Task: estimate the r2SCAN result for Ni<sub>2</sub>PtSi (I4/mcm, tetragonal).
Answer: G-modulus 90.2 GPa, elastic modulus (E) 240 GPa, negative ratio of transverse to axial strain 0.33, calculated density 11.8 g/cc, bulk modulus of elasticity 231 GPa and universal anisotropy 0.24

Task: estimate the r2SCAN result for MgVRu<sub>2</sub> (P4/mmm, tetragonal).
Answer: average net Bader charge per Mg atom 1.57 e, average net Bader charge per V atom 1.17 e and average net Bader charge per Ru atom -1.37 e

Q: What does HSE06 give for Na<sub>2</sub>CeNpCl<sub>8</sub> (P-1, triclinic)?
A: The largest sphere-integrated Np moment magnitude is 3.68 μ_B and the largest sphere-integrated Ce moment magnitude is 0.98 μ_B.

Q: What does r2SCAN give for BaMg<sub>2</sub>Zn<sub>2</sub> (I4/mmm, tetragonal)?
A: The Ba 5d contribution to N(E<sub>F</sub>) in states per eV per Ba atom is 1.23 and the Zn 3d contribution to N(E<sub>F</sub>) in states per eV per Zn atom is 0.005.

Q: What does r2SCAN give for AgAu<sub>3</sub>Zn<sub>4</sub> (R-3m, rhombohedral) (remark: metallic, and in good metals electrons carry most of the heat)?
A: The B/G is 5.39, the speed of longitudinal sound waves is 3.50 km/s, the v<sub>t</sub> is 1.35 km/s, the mean sound velocity v<sub>m</sub> is 1.53 km/s, the θ<sub>D</sub> is 182 K and the minimum phonon thermal conductivity is 0.55 W/(m K).

Task: estimate the r2SCAN result for La<sub>2</sub>Ni<sub>3</sub>AgGa<sub>4</sub> (P-4m2, tetragonal).
Answer: Bader volume averaged over La sites 21.6 Å³, Bader volume averaged over Ni sites 16.8 Å³, Bader volume averaged over Ag sites 20.1 Å³ and Bader volume averaged over Ga sites 17.2 Å³

Task: estimate the r2SCAN+rVV10 result for C15 YPt<sub>2</sub>(110) on a monoclinic Pd<sub>5</sub>B<sub>2</sub>(100) substrate.
Answer: W<sub>sep</sub> 3.16 J/m^2 and d<sub>min</sub> (film–substrate) 2.62 Å

Task: estimate the r2SCAN result for CaZrV2O8 (I-4m2) (remark: signs depend on the cell's orientation).
Answer: d<sub>31</sub> (SHG) -3.54 pm/V